DFT results

r2SCAN gives a neutral Ru vacancy (site 1 of 4) in Ru4IrNiAl4 (P4mm) (40-atom cell) a density of states N(E) averaged over approximately E$_F$ ± 0.4 eV of 0.771 states/eV per atom.
MS-B86bl predicts that a neutral Sc interstitial in MgScZn3 (P21/m) (40-atom cell) has a density of states N(E) averaged over approximately E$_F$ ± 0.4 eV of 0.502 states/eV per atom.
LDA predicts that ordered AlAs$_{0.75}$P$_{0.25}$ (Pm$\bar{3}$m) (remark: doubtful) has a density of states N(E) averaged over approximately E$_F$ ± 0.4 eV of 0.372 states/eV per atom.
r2SCAN gives As$_2$Cr$_2$O$_5$Sc$_2$Sr$_3$ (I4/mmm) (cell parameters taken from Ba$_3$Sc$_2$Cr$_2$As$_2$O$_5$) a density of states N(E) averaged over approximately E$_F$ ± 0.4 eV of 0.255 states/eV per atom and a maximum local spin moment of 3.360 Bohr magnetons.